Calculated properties

## B<sub>2</sub>C<sub>2</sub>Ca (I4/mcm, no. 140), (103) surface plane, outermost layer BC, subsurface Ca
r2SCAN meta-GGA results
perpendicular relaxation of the outermost carbon atoms away from the slab's central plane: -0.20 Å
perpendicular relaxation of the outermost boron atoms away from the slab's central plane: -0.13 Å

## Ti4CN3 (R-3m), (01-15) surface, ending in half a plane of N over Ti, N, Ti and C
r2SCAN meta-GGA results
perpendicular relaxation of the outermost nitrogen atoms away from the slab's central plane: -0.08 Å

## K<sub>3</sub>Mn<sub>2</sub>O<sub>8</sub> (R-3m, no. 166), (0001) surface plane, outermost layer K, subsurface 3 O
r2SCAN meta-GGA results
perpendicular relaxation of the outermost potassium atoms away from the slab's central plane: -0.13 Å

## ε-Al<sub>8</sub>Fe<sub>5</sub>, (100) surface plane, outermost layer a half layer of Fe, subsurface 2 Al
r2SCAN meta-GGA results
perpendicular relaxation of the outermost iron atoms away from the slab's central plane: -0.32 Å

## Mo<sub>3</sub>Te<sub>4</sub> (R-3, no. 148), (01-12) surface plane, outermost layer Te, subsurface a half layer of Te and Mo
r2SCAN meta-GGA results
perpendicular relaxation of the outermost tellurium atoms away from the slab's central plane: -0.02 Å

## Co<sub>2</sub>ErSi<sub>2</sub> (I4/mmm, no. 139), (001) surface plane, outermost layer a half layer of Er, subsurface Si
r2SCAN meta-GGA results
perpendicular relaxation of the outermost erbium atoms away from the slab's central plane: -0.38 Å

## Ag<sub>2</sub>InS<sub>4</sub>Sn (Pmn2<sub>1</sub>, no. 31), (010) surface plane, outermost layer 2 S, subsurface 2 Ag
r²SCAN+rVV10 results
perpendicular relaxation of the outermost sulfur atoms away from the slab's central plane: 0.10 Å

## LiSm2OsO6 (P21/c), (001) surface, ending in half a plane of Sm2O2 over 2 O, LiOs, 2 O, Sm2O2 and 2 O
r2SCAN meta-GGA results
perpendicular relaxation of the outermost oxygen atoms away from the slab's central plane: 0.05 Å
perpendicular relaxation of the outermost samarium atoms away from the slab's central plane: -0.36 Å

## B<sub>2</sub>Mo<sub>3</sub> (P4/mbm, no. 127), (100) surface plane, outermost layer Mo, subsurface B
r2SCAN meta-GGA results
perpendicular relaxation of the outermost molybdenum atoms away from the slab's central plane: -0.21 Å

## O<sub>8</sub>Sr<sub>6</sub>Ta (Fm-3m, no. 225), (111) surface plane, outermost layer a half layer of Sr, subsurface O
r2SCAN meta-GGA results
perpendicular relaxation of the outermost strontium atoms away from the slab's central plane: -0.21 Å

## C15 Co<sub>2</sub>Sc, (110) surface plane, outermost layer a half layer of Co, subsurface ScCo
r2SCAN meta-GGA results
perpendicular relaxation of the outermost cobalt atoms away from the slab's central plane: -0.21 Å

## beta-copper pyrovanadate (C2/c, no. 15), (011) surface plane, outermost layer O, subsurface O and 3 O
r2SCAN meta-GGA results
perpendicular relaxation of the outermost oxygen atoms away from the slab's central plane: -0.07 Å

## Sc<sub>2</sub>Se<sub>4</sub>Zn spinel, (111) surface plane, outermost layer a half layer of Sc, subsurface Zn
r2SCAN meta-GGA results
perpendicular relaxation of the outermost scandium atoms away from the slab's central plane: -0.47 Å